Within PBEsol+DMFT, cobalt titanium sulfide (CoTi2S4) (space group C2/m) (at 4 GPa) is found to have a Sommerfeld coefficient γ of 20.048 mJ/(mol K²).
ordered Ba0.5Ca0.5Te (space group R-3m) was studied in PBEsol, where its lowest optical phonon frequency at Γ (imaginary shown as negative) equals 85.16 1/cm, its α_V/3 (300 K) equals 15.01 ×10⁻⁶ K⁻¹, its mode-averaged Grüneisen parameter at T = 300 K equals 1.452, its heat capacity at 300 K under constant pressure equals 49.74 J/(mol K) and its S(298.15 K) equals 90.68 J/(mol K).
Within r2SCAN+U, Y2Mo2O7 (space group I41/a) is found to have a Cv (T = 50 K) of 31 J/(mol K), a Cv (T = 100 K) of 88 J/(mol K), a Cv (T = 200 K) of 172 J/(mol K), a Cv (T = 298 K) of 214 J/(mol K), a Cv (T = 600 K) of 256 J/(mol K) and a Cv (T = 1000 K) of 267 J/(mol K).
Within PBEsol+DMFT, tantalum iron phosphide (Ta6FeP2) (space group P-62m) is found to have a Sommerfeld coefficient γ of 18.054 mJ/(mol K²).